Computed values

Calculations on Pt<sub>2</sub>Mn<sub>2</sub>O<sub>7</sub> (space group Fd-3m) with r²SCAN yield a Curie temperature of 416 K, a mean field temperature of 567 K and a Curie Weiss temperature of 567 K. With r2SCAN+rVV10, we obtain for Nb<sub>3</sub>AsS<sub>3</sub> (space group P6<sub>3</sub>/m) a bulk modulus of 97 GPa. Calculations on MnZrGe<sub>2</sub> (space group P4/nmm) with r²SCAN yield a volume of 17.2 Å³/atom. Calculations on the point defect V<sub>Pd</sub><sup>0</sup> in PdCoSi<sub>4</sub> (space group R-3m) (supercell size: 24 atoms, reference: pure elements) with PBEsol yield a defect formation energy of 2.57 eV. Calculations on a neutral Ru vacancy in TbRuGa3 (space group Pm-3m) (30-atom cell) with PBEsol yield a density of states within about 0.4 eV of the Fermi level of 1.347 states/eV per atom, a spin polarisation near the Fermi level of -68.11 %, a net spin moment of the cell of 35.5 μB and a largest spin moment on one atom of 5.905 μB. Calculations on TiS<sub>2</sub>/ML BiOBr with r2SCAN+rVV10 with HSE06 band edges (remark: this method failed a lab check: a barrier's change between two contacts, against spectra) yield a hole barrier of 2.06 eV. Calculations on CuCoTa<sub>10</sub> (space group C2/m) with PBEsol yield a volume of 16.6 Å³/atom. With PBEsol, we obtain for ZnPtAgTa (space group I-4m2) (at the lattice parameters of TaRhPtZn) a density of states within about 0.2 eV of the Fermi level of 0.386 states/eV per atom and a mean Fermi velocity of 2.905 10⁵ m/s. Calculations on Zn<sub>2</sub>BaF<sub>7</sub> (space group Cmmm) with HSE06 yield a calculated band gap of 0.00 eV. Calculations on C<sub>8</sub>H<sub>12</sub>NNaO<sub>10</sub> (space group P-1) with r2SCAN+rVV10 yield a bulk over shear modulus of 2.74, a longitudinal sound speed of 4.32 km/s, a transverse sound speed of 2.14 km/s, a mean sound speed of 2.40 km/s, a Debye temperature of 340 K and a minimum lattice thermal conductivity of 1.1 W/(m K). With r²SCAN, we obtain for Pd<sub>2</sub>ScSb (space group I4/mmm) a states at the Fermi level of 0.19 per eV per atom. Calculations on Ga<sub>3</sub>PdLa<sub>2</sub> (space group Fmmm) with r2SCAN+rVV10 yield an energy of formation of -0.82 eV/atom. Calculations on the PtIrGe<sub>2</sub> (010) surface (space group P2<sub>1</sub>/m) (3.7-Å-thick slab) with PBEsol yield a density of states within about 0.2 eV of the Fermi level of 0.691 states/eV per atom. Calculations on SbAsTe<sub>3</sub> (space group P2<sub>1</sub>/m) with HSE06 yield a calculated least direct gap of 0.29 eV. Calculations on Pd3In (space group Pm-3m) (+1.5% biaxial strain in the (111) plane) with MACE-MPA-0 (machine-learned potential) yield a lowest optical phonon at the zone centre (negative if imaginary) of 93.96 cm⁻¹. With r2SCAN+U, we obtain for VSe<sub>2</sub>O<sub>6</sub> (space group P2<sub>1</sub>/c) (temp. 300 K) a lattice thermal conductivity of 4.3 W/(m K), an isotopically pure lattice thermal conductivity of 4.3 W/(m K), a lattice thermal conductivity in 100 nm grains of 3.1 W/(m K), a lattice thermal diffusivity of 2.1 mm²/s, an isochoric heat capacity of 2.04 MJ/(m³ K) and a heat capacity weighted anharmonic linewidth percent of frequency of 2.3.